r2SCAN+rVV10 gives Ba3Ca2Bi3 (space group P63/mcm) an elastic constant (C11) of 64.7 GPa, an elastic constant (C12) of 27.1 GPa, an elastic constant (C13) of 8.5 GPa, an elastic constant (C33) of 53.7 GPa and an elastic constant (C44) of 14.3 GPa.
r2SCAN predicts that Pt<sub>5</sub>GeSb (space group No. 123) has an elastic constant (C11) of 228 GPa, an elastic constant (C12) of 199 GPa, an elastic constant (C13) of 168 GPa, an elastic constant (C33) of 248 GPa, an elastic constant (C44) of 13.3 GPa and an elastic constant (C66) of 104 GPa.
r2SCAN predicts that W4Al11 (space group P-1) has an elastic constant (C44) of 58.8 GPa, an elastic constant (C55) of 98.0 GPa, an elastic constant (C66) of 77.1 GPa, an elastic constant (C14) of -7.9 GPa, an elastic constant (C15) of -13.5 GPa and an elastic constant (C16) of -17.6 GPa.
r2SCAN gives La2Ir2Al3 (space group C2/m) an elastic constant (C44) of 78.0 GPa, an elastic constant (C55) of 49.8 GPa, an elastic constant (C66) of 22.7 GPa, an elastic constant (C15) of -2.0 GPa, an elastic constant (C25) of -1.6 GPa and an elastic constant (C35) of 23.0 GPa.
r2SCAN+U predicts that A-site-ordered perovskite CaCu<sub>3</sub>Fe<sub>4</sub>O<sub>12</sub> (space group No. 204) has an elastic constant (C11) of 334 GPa, an elastic constant (C12) of 133 GPa and an elastic constant (C44) of 93.0 GPa.
r2SCAN+rVV10 predicts that CsSnS<sub>3</sub> (space group No. 2) has an elastic constant (C45) of 3.3 GPa, an elastic constant (C46) of -0.2 GPa and an elastic constant (C56) of 0.9 GPa.
r2SCAN+rVV10 predicts that SrMnGaP (space group No. 129) has an elastic constant (C11) of 99.2 GPa, an elastic constant (C12) of 29.4 GPa, an elastic constant (C13) of 25.5 GPa, an elastic constant (C33) of 98.1 GPa, an elastic constant (C44) of 9.0 GPa and an elastic constant (C66) of 23.2 GPa.
r2SCAN gives Zn2Al (space group I4/mmm) an elastic constant (C11) of 125 GPa, an elastic constant (C12) of 100 GPa, an elastic constant (C13) of 47.9 GPa, an elastic constant (C33) of 158 GPa, an elastic constant (C44) of 9.9 GPa and an elastic constant (C66) of 59.1 GPa.
r2SCAN gives ScPd<sub>6</sub>Ag (space group No. 123) an elastic constant (C11) of 189 GPa, an elastic constant (C12) of 145 GPa, an elastic constant (C13) of 140 GPa, an elastic constant (C33) of 196 GPa, an elastic constant (C44) of 75.0 GPa and an elastic constant (C66) of 78.7 GPa.
r2SCAN gives BaRhIrSi<sub>2</sub> (space group No. 119) an elastic constant (C11) of 207 GPa, an elastic constant (C12) of 82.6 GPa, an elastic constant (C13) of 45.9 GPa, an elastic constant (C33) of 73.9 GPa, an elastic constant (C44) of 52.9 GPa and an elastic constant (C66) of 101 GPa.
r2SCAN gives BaLa<sub>2</sub>MgRu (space group No. 123) an elastic constant (C11) of 83.8 GPa, an elastic constant (C12) of 34.7 GPa, an elastic constant (C13) of 15.5 GPa, an elastic constant (C33) of 56.1 GPa, an elastic constant (C44) of 13.3 GPa and an elastic constant (C66) of 21.4 GPa.
r2SCAN gives Rh<sub>2</sub>IrGa<sub>8</sub> (space group No. 12) an elastic constant (C44) of 59.4 GPa, an elastic constant (C55) of 51.4 GPa, an elastic constant (C66) of 45.7 GPa, an elastic constant (C15) of -5.0 GPa, an elastic constant (C25) of -0.3 GPa and an elastic constant (C35) of -14.2 GPa.
r2SCAN gives TmNiSi<sub>2</sub> (space group No. 63) an elastic constant (C11) of 201 GPa, an elastic constant (C12) of 101 GPa, an elastic constant (C13) of 73.8 GPa, an elastic constant (C22) of 215 GPa, an elastic constant (C23) of 122 GPa and an elastic constant (C33) of 235 GPa.
r2SCAN+rVV10 gives MgSO4·5H2O (space group P-1) an elastic constant (C24) of -3.2 GPa, an elastic constant (C25) of 3.2 GPa, an elastic constant (C26) of -12.9 GPa, an elastic constant (C34) of 6.4 GPa, an elastic constant (C35) of 3.7 GPa and an elastic constant (C36) of -4.1 GPa.
r2SCAN+rVV10 gives Tl5Se2Cl (space group P4/ncc) an elastic constant (C11) of 48.1 GPa, an elastic constant (C12) of 19.3 GPa, an elastic constant (C13) of 16.7 GPa, an elastic constant (C33) of 35.8 GPa, an elastic constant (C44) of 11.0 GPa and an elastic constant (C66) of 15.4 GPa.
r2SCAN+rVV10 gives C<sub>13</sub>H<sub>8</sub>Cl<sub>2</sub>O (space group No. 15) an elastic constant (C11) of 36.1 GPa, an elastic constant (C12) of 7.1 GPa, an elastic constant (C13) of 7.5 GPa, an elastic constant (C22) of 28.0 GPa, an elastic constant (C23) of 6.9 GPa and an elastic constant (C33) of 16.2 GPa.
r2SCAN predicts that BaRhCuSb<sub>2</sub> (space group No. 129) has an elastic constant (C11) of 125 GPa, an elastic constant (C12) of 47.9 GPa, an elastic constant (C13) of 58.9 GPa, an elastic constant (C33) of 120 GPa, an elastic constant (C44) of 37.7 GPa and an elastic constant (C66) of 31.9 GPa.
r2SCAN+U gives SrCa<sub>3</sub>Mn<sub>2</sub>O<sub>8</sub> (space group No. 99) an elastic constant (C11) of 299 GPa, an elastic constant (C12) of 74.0 GPa, an elastic constant (C13) of 85.3 GPa, an elastic constant (C33) of 285 GPa, an elastic constant (C44) of 83.7 GPa and an elastic constant (C66) of 93.3 GPa.
r2SCAN predicts that Zr<sub>3</sub>Fe<sub>2</sub>Ge<sub>4</sub> (space group No. 12) has an elastic constant (C11) of 176 GPa, an elastic constant (C12) of 125 GPa, an elastic constant (C13) of 60.9 GPa, an elastic constant (C22) of 223 GPa, an elastic constant (C23) of 75.4 GPa and an elastic constant (C33) of 267 GPa.
r2SCAN gives Ta2V3Mn (space group R-3m) an elastic constant (C11) of 348 GPa, an elastic constant (C12) of 150 GPa, an elastic constant (C13) of 175 GPa, an elastic constant (C33) of 365 GPa, an elastic constant (C44) of 108 GPa and an elastic constant (C14) of 10.4 GPa.
r2SCAN+U gives K<sub>2</sub>NaMnO<sub>4</sub> (space group No. 70) an elastic constant (C44) of 28.8 GPa, an elastic constant (C55) of 28.7 GPa and an elastic constant (C66) of 24.0 GPa.
r2SCAN predicts that LaSc<sub>2</sub>P<sub>3</sub> (space group No. 164) has an elastic constant (C11) of 159 GPa, an elastic constant (C12) of 49.1 GPa, an elastic constant (C13) of 59.9 GPa, an elastic constant (C33) of 157 GPa, an elastic constant (C44) of 68.3 GPa and an elastic constant (C14) of 15.9 GPa.
r2SCAN predicts that V<sub>2</sub>CrPt<sub>9</sub> (space group No. 123) has an elastic constant (C11) of 364 GPa, an elastic constant (C12) of 195 GPa, an elastic constant (C13) of 193 GPa, an elastic constant (C33) of 360 GPa, an elastic constant (C44) of 129 GPa and an elastic constant (C66) of 137 GPa.
r2SCAN predicts that double perovskite Ba<sub>2</sub>LuSbO<sub>6</sub> has an elastic constant (C11) of 291 GPa, an elastic constant (C12) of 78.2 GPa and an elastic constant (C44) of 86.8 GPa.